crystal & symmetry & functional & result \\
\hline
BaNiPF & P4/nmm & optPBE-vdW & cell volume V (8 atoms) 153.3 Å³ \\
Br2O (dibromine monoxide) & Pna2_1 & r2SCAN+D4 & cell volume V (Z = 4) 290.5 Å³ \\
CrSn15O32 & Fmmm & B3LYP & cell volume V (Z = 4) 2339 Å³; volume per atom 12.18 Å³ \\
AlIn2N3 & P-3m1 & PET-OMAD-S (machine-learned potential) & cell volume V 66.74 Å³; number of formula units Z 1 \\
C20H14CdN16S2 & P-1 & r2SCAN+rVV10 & cell volume V 569.2 Å³; number of formula units Z 1; volume per atom 10.74 Å³ \\
Sr4Al3Ga3 & Amm2 & PET-OMAD-S (machine-learned potential) & cell volume V 559.2 Å³; number of formula units Z 2 \\
LaSCl (lanthanum sulfide chloride) & Pnma & optB88-vdW & cell volume V 287.8 Å³; number of atoms in the cell 12; volume per atom 23.98 Å³ \\
CaIrIn & Pnma & r2SCAN & cell volume V 261.5 Å³; number of formula units Z 4; volume per atom 21.79 Å³ \\
Gd2SnS5 & Pbam & r2SCAN+rVV10 & cell volume V 335.2 Å³; number of formula units Z 2 \\
GaAlP2 & P3m1 & PBEsol & cell volume V 80.99 Å³; number of atoms in the cell 4; volume per atom 20.25 Å³ \\
ordered Mg0.375Zn0.625O & Pm & MACE-MPA-0+D3(BJ) (machine-learned potential) & cell volume V (16 atoms) 200.7 Å³; volume per atom 12.54 Å³ \\
monoclinic Gd2O3 & C2/m & CHGNet 0.3.0 (machine-learned potential) & cell volume V 444.0 Å³; number of atoms in the cell 30 \\
CdHg2Zn2Te5 & R3m & r2SCAN & cell volume V (hexagonal axes) 978.8 Å³; number of formula units Z 3 \\
La2Pd6In & P-3m1 & PBEsol & cell volume V (9 atoms) 175.4 Å³ \\
BeSeO & P2_13 & r2SCAN & cell volume V (Z = 4) 138.1 Å³ \\
Au3InSn3 & R-3 & PET-OMat-S (machine-learned potential) & cell volume V (hexagonal axes, 42 atoms) 1087 Å³ \\
K2TlPBr6 & R-3 & PBEsol & cell volume V (hexagonal axes, Z = 3) 1042 Å³ \\
Zr6TiN6H2 & R-3m & r2SCAN & cell volume V (hexagonal axes) 499.1 Å³; number of formula units Z 3; volume per atom 11.09 Å³ \\
Al4P2AsSb & P-42m & SevenNet-0 (machine-learned potential) & cell volume V 186.2 Å³; number of formula units Z 1 \\
KSrRhF6 & P312 & r2SCAN+D3(BJ)-ATM & cell volume V (9 atoms) 147.9 Å³; volume per atom 16.43 Å³ \\
BaPtGaPbGe & Aem2 & HSE06 & cell volume V (Z = 4) 486.5 Å³ \\
Ta3Cr & P4/mmm & optPBE-vdW & cell volume V (4 atoms) 66.77 Å³ \\
SmRhBi & F-43m & PBE & cell volume V 307.9 Å³; number of atoms in the cell 12 \\
Sc3Ti2Pt3C & P6_3/mcm & r2SCAN & cell volume V (Z = 2) 293.0 Å³ \\
Sr2CeS4 & Pbam & r2SCAN+rVV10 & cell volume V (Z = 2) 373.4 Å³; volume per atom 26.67 Å³ \\
Zn4TeSe3 & P-43m & PET-OMat-S (machine-learned potential) & cell volume V 200.7 Å³; number of formula units Z 1; volume per atom 25.09 Å³ \\
ScTaN2 & P6_3/mmc & r2SCAN & cell volume V (8 atoms) 86.32 Å³ \\
NbMo3Se7Te & P3m1 & GFN1-xTB (tight binding) & cell volume V (Z = 1) 231.1 Å³ \\
KAgLu2Se4 & Imma & r2SCAN & cell volume V 812.5 Å³; number of formula units Z 4 \\
LaCdAsO & P4/nmm & PBE & cell volume V (8 atoms) 168.6 Å³ \\
InAlO3 & R32 & MACE-MPA-0 (machine-learned potential) & cell volume V (hexagonal axes) 325.4 Å³; number of atoms in the cell 30 \\
In3P2As & P3m1 & r2SCAN & cell volume V (6 atoms) 159.2 Å³; volume per atom 26.53 Å³ \\